At the r2SCAN level, SrCaLaN2 in P3m1 shows a unit cell volume of 118.1 Å³ and a number of atoms in the cell of 5.
At the PBE+D3 level, hcp gold shows a unit cell volume of 34.37 Å³ and a number of atoms in the cell of 2.
According to r2SCAN, CsGaTeSe in Immm has a unit cell volume (Z = 4) of 624.0 Å³ and a volume per atom of 39.00 Å³.
According to EAM (force field), TiWCu in P4/nmm, no. 129 has a unit cell volume of 92.13 Å³ and a number of atoms in the cell of 6.
At the r2SCAN level, NdCu2Ge2 in I4/mmm, no. 139 shows a unit cell volume (10 atoms) of 174.6 Å³ and a volume per atom of 17.46 Å³.
According to PBE, Sn6Ge3PbSi2 in C2, no. 5 has a unit cell volume of 739.4 Å³ and a number of formula units Z of 2.
According to PET-OMat-S (machine-learned potential), Fe3GaAl in R-3m, no. 166 has a unit cell volume (hexagonal axes, 30 atoms) of 406.0 Å³ and a volume per atom of 13.53 Å³.
At the PBE level, CuNiSn in I4/mmm shows a unit cell volume (12 atoms) of 182.0 Å³.
At the PBEsol level, MoW3O6 in R3, no. 146 shows a unit cell volume (hexagonal axes) of 314.5 Å³ and a number of formula units Z of 3.
At the r2SCAN level, La3Hg13 in Amm2, no. 38 shows a unit cell volume of 832.0 Å³ and a number of atoms in the cell of 32.
According to MACE-MPA-0 (machine-learned potential), W2Mo in P-3m1, no. 164 has a unit cell volume (3 atoms) of 47.78 Å³ and a volume per atom of 15.93 Å³.
According to PET-OMat-S (machine-learned potential), ordered W0.75Mo0.25Si2 in Immm, no. 71 has a unit cell volume of 327.7 Å³, a number of atoms in the cell of 24 and a volume per atom of 13.65 Å³.